First-principles data

Task: estimate the r²SCAN+rVV10 result for monoclinic Ti6C3O4 (C2/m, No. 12).
Answer: ΔE_f -2.22 eV/atom

Q: What does r²SCAN give for Y2Mo3Pb4 (Immm)?
A: The ΔE_f is -0.12 eV/atom.

Task: estimate the r²SCAN result for cubic GaAgLi2 (F-43m, No. 216).
Answer: ΔE_f -0.29 eV/atom

Task: estimate the r²SCAN+rVV10 result for trigonal Li2MnO6H6 (P31c, No. 159).
Answer: ΔE_f -1.50 eV/atom

Task: estimate the r²SCAN result for tetragonal Sn2Li (I4_1/amd, No. 141).
Answer: ΔE_f -0.11 eV/atom

Q: What does r²SCAN give for La3NiN (Cmcm)?
A: The ΔE_f is -0.66 eV/atom.

Task: estimate the PET-OMat-S (machine-learned potential) result for tetragonal SnSi3 (P-4m2, No. 115).
Answer: ΔE_f 0.13 eV/atom

Task: estimate the GGA-PBE result for LaBi(BO3)2 (P21).
Answer: ΔE_f -2.45 eV/atom

Q: What does r²SCAN give for ZrWN (P3m1)?
A: The ΔE_f is -0.69 eV/atom.

Task: estimate the PBE+U result for trigonal CrAg3Y2F12 (P3, No. 143).
Answer: ΔE_f -2.96 eV/atom

Q: What does GGA-PBE give for monoclinic TaLiNa2O4 (C2/c, No. 15)?
A: The ΔE_f is -2.36 eV/atom.

Q: What does r²SCAN give for BiCl3 (P21/c)?
A: The ΔE_f is -1.15 eV/atom.
Experiment gives BiCl3 (phase not stated) a formation enthalpy of -379 kJ/mol (298 K).

Q: What does r²SCAN give for Ba2RhGe (P4/nmm)?
A: The ΔE_f is -0.57 eV/atom.

Task: estimate the DFT-LDA result for tetragonal NbHf2C2N (I4mm, No. 107) (remark: doubtful: it includes the strain energy of another functional's geometry).
Answer: ΔE_f -1.34 eV/atom

Q: What does r²SCAN give for rhombohedral Ga4RhNi3 (R3, No. 146)?
A: The ΔE_f is -0.45 eV/atom.

Task: estimate the r²SCAN result for cubic PtZrGe (F-43m, No. 216).
Answer: ΔE_f -1.12 eV/atom

Task: estimate the r²SCAN+rVV10 result for TlCrSe2 (R-3m).
Answer: ΔE_f -0.71 eV/atom

Task: estimate the r²SCAN result for cubic Ru3HoC (Pm-3m, No. 221).
Answer: ΔE_f -0.27 eV/atom

Q: What does r²SCAN give for monoclinic FePS (P2_1/c, No. 14)?
A: The ΔE_f is -0.50 eV/atom.

Q: What does MACE-MPA-0 (machine-learned potential) give for rhombohedral Pb2OS (R-3m, No. 166)?
A: The ΔE_f is -0.74 eV/atom.

Task: estimate the GGA-PBEsol result for cubic AlCuWTi (F-43m, No. 216).
Answer: ΔE_f 0.09 eV/atom

Task: estimate the r²SCAN result for orthorhombic V2N (Pnma, No. 62).
Answer: ΔE_f -1.06 eV/atom
When V2N (P-31m) is measured, the formation enthalpy is -264.5 kJ/mol (298 K).

Q: What does GGA-PBEsol give for Li7PbSi2 (Cmmm)?
A: The ΔE_f is -0.27 eV/atom.

Task: estimate the r²SCAN result for orthorhombic OsReB4 (Pmma, No. 51).
Answer: ΔE_f -0.38 eV/atom

Q: What does vdW-DF-cx give for tetragonal Ru3NbTi2 (P4/mmm, No. 123) (remark: doubtful: it includes the strain energy of another functional's geometry)?
A: The ΔE_f is -0.60 eV/atom.

Q: What does r²SCAN+rVV10 give for monoclinic Ru2GaRbO6 (P2_1/m, No. 11)?
A: The ΔE_f is -1.48 eV/atom.

Q: What does GGA-PBE give for tetragonal Re2SrP2 (I4/mmm, No. 139)?
A: The ΔE_f is -0.49 eV/atom.

Q: What does r²SCAN give for MoCuGa4 (I4/mmm)?
A: The ΔE_f is -0.20 eV/atom.

Task: estimate the r²SCAN+rVV10 result for orthorhombic SrLiPo3 (Cmcm, No. 63).
Answer: ΔE_f -0.97 eV/atom

Task: estimate the r²SCAN result for Ag2BaSiSe4 (I-42m).
Answer: ΔE_f -0.93 eV/atom

Task: estimate the HSEsol result for trigonal Cu2CaTeBr2 (P-3m1, No. 164).
Answer: ΔE_f -1.11 eV/atom

Q: What does GGA-PBEsol give for trigonal ReWSe3Te (P3m1, No. 156) (remark: doubtful: it includes the strain energy of another functional's geometry)?
A: The ΔE_f is -0.13 eV/atom.